First-principles data

## Cu2O(SeO4) (Fddd, no. 70)
DFT (r2SCAN) results
volume of the conventional unit cell: 768.0 Å³
number of atoms in the cell: 64

## In2AlGaSbAs3 (Cm)
SCAN+rVV10 results
volume of the unit cell (16 atoms): 426.7 Å³
volume per atom: 26.67 Å³